Tl<sub>2</sub>InGaSe<sub>4</sub> (I-4, No. 82) | hybrid DFT (HSE06) | calculated minimum direct band gap: 2.58 eV | calculated band gap in the presence of spin-orbit coupling: 2.04 eV | calculated min. direct gap (incl. SOC): 2.24 eV
NaSr<sub>3</sub>TaO<sub>6</sub> (R-3c, No. 167), conduction-band electrons | r2SCAN+SOC | Seebeck coefficient (1e+18 cm⁻³ doping, 300 K): -633 μV/K | Seebeck coefficient (1e+19 cm⁻³ doping, 300 K): -435 μV/K | Seebeck coefficient (1e+20 cm⁻³ doping, 300 K): -243 μV/K | Seebeck coefficient (1e+21 cm⁻³ doping, 300 K): -85 μV/K